Simulation summary

PBEsol, with HSE06's band energies predicts that ZnBe3Se4 (space group P63mc) (carriers: holes) has a hole mobility μh along the most favorable axis, calculated with full matrix elements of 200 cm2/V·s, a hole mobility perpendicular to the c axis in a tetragonal, trigonal or hexagonal crystal of 200 cm2/V·s, a c-axis hole mobility (tetragonal, trigonal or hexagonal crystal) of 89 cm2/V·s, a hole weighted mobility μw (mobility × DOS mass^(3/2)) of 69 cm2/V·s, a momentum relaxation time τm for holes of 58 fs and a p-type Seebeck coefficient magnitude predicted by that model for 10¹⁸ carriers/cm³ of 380 μV/K.

PBEsol, with HSE06's band energies predicts that AgGaSi2As2P2 (space group C2, #5) (carriers: holes) has a hole mobility μh along the most favorable axis, calculated with full matrix elements of 340 cm2/V·s, a hole weighted mobility μw (mobility × DOS mass^(3/2)) of 110 cm2/V·s, a momentum relaxation time τm for holes of 51 fs, a p-type Seebeck coefficient magnitude predicted by that model for 10¹⁸ carriers/cm³ of 400 μV/K, an acoustic scattering fraction of the p-type resistivity ρac/ρ (nearest 5%) of 10 % and a hole density-of-states effective mass (HSE06 bands) of 0.71 m_0.